{"formula": "monoclinic hafnium(IV) oxide", "case": "Sn_Hf–H_i pair", "xc": "r²SCAN", "pair binding energy for (Sn_Hf–H_i)⁺ formed from Sn_Hf⁰ + H_i⁺ (positive = bound) [eV]": 0.07, "pair binding energy for (Sn_Hf–H_i)⁻ formed from Sn_Hf⁰ + H_i⁻ (positive = bound) [eV]": 0.10, "pair binding energy for (Sn_Hf–H_i)³⁻ formed from Sn_Hf²⁻ + H_i⁻ (positive = bound) [eV]": -0.14}
{"formula": "h-BN", "sg": "P63/mmc", "case": "C on N's site next to Mg on B's site", "xc": "HSE", "pair binding energy for (C_N–Mg_B)⁺ formed from C_N⁰ + Mg_B⁺ (positive = bound) [eV]": 0.86, "pair binding energy for (C_N–Mg_B)⁰ formed from C_N⁰ + Mg_B⁰ (positive = bound) [eV]": 1.07}
{"formula": "sapphire (aluminum(III) oxide)", "case": "Si_Al–Zr_Al pair", "xc": "HSE", "pair binding energy for (Si_Al–Zr_Al)²⁺ formed from Si_Al⁺ + Zr_Al⁺ (positive = bound) [eV]": -0.35, "pair binding energy for (Si_Al–Zr_Al)⁰ formed from Si_Al⁺ + Zr_Al⁻ (positive = bound) [eV]": 2.36, "pair binding energy for (Si_Al–Zr_Al)²⁻ formed from Si_Al⁻ + Zr_Al⁻ (positive = bound) [eV]": 1.70}
{"formula": "β-trisilicon tetranitride", "case": "P_Si–Ti_Si pair", "xc": "PBE0", "remark": "some electrons of P_Si–Ti_Si(-3) may be the host's own", "pair binding energy for (P_Si–Ti_Si)³⁻ formed from P_Si²⁻ + Ti_Si⁻ (positive = bound) [eV]": -0.01}